crystal  space group  functional  remark  formation energy from the elements [eV/atom]
MnFeCoNi<sub>5</sub>  Amm2, no. 38  DFT (PBEsol)  -  -0.06
TlGa15Mo8O48  Fmm2  r2SCAN meta-GGA  -  -1.95
Al<sub>2</sub>Te<sub>2</sub>BrI  Cm, no. 8  r2SCAN meta-GGA  doubtful: it includes the strain energy of another functional's geometry  -0.85
CoNi<sub>2</sub>Ga<sub>3</sub>  P4/mmm, no. 123  OFR2  -  -0.33
Sb<sub>2</sub>O(SO<sub>4</sub>)<sub>2</sub>  P4<sub>1</sub>2<sub>1</sub>2, no. 92  r2SCAN meta-GGA  -  -1.41
Li4CrGeO6  C2  r2SCAN+U  -  -2.21
SrZn<sub>2</sub>SnGe  I4mm, no. 107  r2SCAN meta-GGA  -  -0.38
Mg3Cu2In  P4/mmm  TM  -  -0.04